Crystal, Symmetry, Functional, net moment m per formula unit [μ_B]
Ca2MoTeO8, No. 3, r2SCAN, 0.00